DFT (r2SCAN) gives Nb₃As (P4₂/n) a R(450 nm) of 54 %, a R(550 nm) of 57 %, a R(633 nm) of 58 % and a R(650 nm) of 58 %.
DFT (r2SCAN) predicts that Cu₅Al₂ (Cccm) has a R(450 nm) of 48 %, a R(550 nm) of 77 %, a R(633 nm) of 80 % and a R(650 nm) of 80 %.
DFT (r2SCAN) predicts that Sc₆Ir₅In (Immm) has a R(450 nm) of 30 %, a R(550 nm) of 43 %, a R(633 nm) of 57 % and a R(650 nm) of 60 %.
DFT (r2SCAN) gives Nb₅Rh₄Pt (P4/mmm) a R(450 nm) of 60 %, a R(550 nm) of 64 %, a R(633 nm) of 63 % and a R(650 nm) of 62 %.
DFT (r2SCAN) gives Y₂CuIn (Fm3̄m) a R(450 nm) of 46 %, a R(550 nm) of 45 %, a R(633 nm) of 49 % and a R(650 nm) of 50 %.
DFT (r2SCAN) predicts that Fe₂P (P6̄2m) has a R(450 nm) of 54 %, a R(550 nm) of 54 %, a R(633 nm) of 56 % and a R(650 nm) of 57 %.
DFT (r2SCAN) predicts that Au₃Si (Pmmn) has a R(450 nm) of 62 %, a R(550 nm) of 69 %, a R(633 nm) of 72 % and a R(650 nm) of 73 %.
DFT (r2SCAN) gives RhIr3 (I4/mmm) a R(450 nm) of 77 %, a R(550 nm) of 76 %, a R(633 nm) of 76 % and a R(650 nm) of 77 %.
DFT (r2SCAN) predicts that Y₄GaCTe (Cmcm) has a R(450 nm) of 37 %, a R(550 nm) of 42 %, a R(633 nm) of 48 % and a R(650 nm) of 47 %.
DFT (r2SCAN) gives Ba₂BiZnO₅ (Cmc2₁) a R(450 nm) of 15 %, a R(550 nm) of 15 %, a R(633 nm) of 14 % and a R(650 nm) of 15 %.
r2SCAN+rVV10 predicts that PdV₂Se₆ (C2/m) has a R(450 nm) of 44 %, a R(550 nm) of 42 %, a R(633 nm) of 43 % and a R(650 nm) of 44 %.
DFT (r2SCAN) predicts that Hf₃Rh₂Si₃ (Cmcm) has a R(450 nm) of 47 %, a R(550 nm) of 46 %, a R(633 nm) of 49 % and a R(650 nm) of 49 %.